Q: What does PET-OMAD, anharmonic (SCPH), on a structure that the potential relaxed and DFT didn't give for WO$_3$ (space group P4/ncc) (temperature: 600)?
A: The lattice vibrational entropy at T = 600 K (SCPH, ML force field) is 135.2 J/(mol K), the onset temperature of phonon stability (SCPH, ML potential) is 230 K and the anharmonicity measure σ^A at 600 K without zero-point motion (SCPH, machine-learned potential) is 0.40.